Ti3Mn2CuO (Fd-3m), pair: Cu Mn / a learned potential, in random cells that it relaxed and DFT didn't / MLFF-predicted energy of ordering for MLFF-relaxed structures not relaxed in DFT: -73 meV per atom